Calculated properties

Task: estimate the PBE result for Al4 Mo1 Ti1 (F222, #22) (remark: another spin order may be lower).
Answer: magnetic moment 0.94 μB per formula unit